| formula | space group | theory | remark | result |
|---|---|---|---|---|
| Mg2RhIrO8 | Cmmm | r2SCAN | may be too low, without LO-TO splitting | frequency of the highest phonon mode 816 cm^-1 |
| C8H5NO4 | #33 | r2SCAN+rVV10 shifted to the HSE06 gap | - | a-axis refractive index at 589 nm 1.65; index of refraction for b-polarized light (589 nm) 2.04; c-axis refractive index at 589 nm 1.94 |